First-principles data

crystal & space group & method & cell volume [Å³] & number of atoms in the cell \\
\hline
Sn4S2Se5Te & P3m1 & r2SCAN+D3(BJ) & 314.0 & 12 \\